Computed values

Sc2MgNi2 in P4/mbm was studied in r2SCAN meta-GGA, where its elastic modulus c11 equals 110 GPa, its elastic modulus c12 equals 88.6 GPa, its elastic modulus c13 equals 75.3 GPa, its elastic modulus c33 equals 114 GPa, its elastic modulus c44 equals 37.1 GPa and its elastic modulus c66 equals 35.5 GPa.